Calculated properties

When rhombohedral Ag4Sn3Se8 in No. 166 is calculated with r²SCAN+rVV10, the unit cell volume (hexagonal axes) is 1103 Å³ and the number of formula units Z is 3.
When orthorhombic La4Pd3Au in No. 25 is calculated with r2SCAN meta-GGA, the unit-cell volume is 209.5 Å³, the number of formula units Z is 1 and the volume per atom is 26.19 Å³.
We ran DFT-LDA on hexagonal Hf3Cu4Ga2 in No. 189 and found that its cell volume V (Z = 1) is 133.2 Å³ and its volume per atom is 14.80 Å³.
We ran DFT (PBE) on hexagonal Ta4AlC3 in No. 194 and found that its unit cell volume is 206.7 Å³, its number of atoms in the cell is 16 and its volume per atom is 12.92 Å³.
We ran PET-OMAD-S (machine-learned potential) on CsCl-type CsBr and found that its unit-cell volume (Z = 1) is 76.11 Å³.
We ran r²SCAN+rVV10 on orthorhombic Na2HgTe2 in No. 72 and found that its volume of the unit cell (Z = 4) is 609.6 Å³.
When wurtzite BeS is calculated with DFT (PBE), the volume of the unit cell (4 atoms) is 58.01 Å³.
When tetragonal CaPdAu6 in No. 139 is calculated with PET-MAD-S 1.6 (machine-learned potential), the unit-cell volume is 290.9 Å³ and the number of formula units Z is 2.
We ran DFT (PBEsol) on monoclinic ordered Mg1.5Cd0.5Hf2Pd3 in No. 6 and found that its cell volume is 256.6 Å³ and its number of atoms in the cell is 14.
We ran r2SCAN meta-GGA on tetragonal Y4ZnIn3 in No. 123 and found that its unit cell volume is 203.4 Å³, its number of formula units Z is 1 and its volume per atom is 25.43 Å³.
We ran r²SCAN+rVV10 on orthorhombic BiHfS3Cl in No. 62 and found that its cell volume V (Z = 4) is 623.0 Å³.
When monoclinic Al2W3N6 in No. 8 is calculated with r2SCAN meta-GGA, the volume of the unit cell is 214.7 Å³ and the number of formula units Z is 2.